Compound & Space group & System & Theory & Result \\
\hline
AuBaP & P6$_{3}$/mmc & - & r2SCAN+rVV10 & barium 5p occupation number per atom 6.0; centroid of the occupied Ba 5p PDOS (E$_{F}$ = 0) -13.90 eV; gold 5d occupation number per atom 9.7; centroid of the occupied Au 5d PDOS (E$_{F}$ = 0) -5.24 eV; phosphorus 3p occupation number per atom 4.5; centroid of the occupied P 3p PDOS (E$_{F}$ = 0) -3.13 eV \\
GaBiTeO$_{6}$ & P312 & point defect H$_\text{i}$ & HSE06 hybrid DFT & (+/−) CTL above the VBM 2.45 eV; (+/−) CTL below the CBM 1.14 eV \\
CuK$_{3}$S$_{2}$ & R$\bar{3}$c & - & r2SCAN+rVV10 & average on-site IFC (K) 33 N/m; average on-site IFC (Cu) 132 N/m; average on-site IFC (S) 98 N/m \\
Ga$_{2}$MgLa$_{4}$ & R$\bar{3}$m & - & r2SCAN meta-GGA & magnitude of the Ga quadrupole coupling constant 3.75 MHz; Ga NQR frequency ν$_{NQR}$ (highest line) 1.88 MHz \\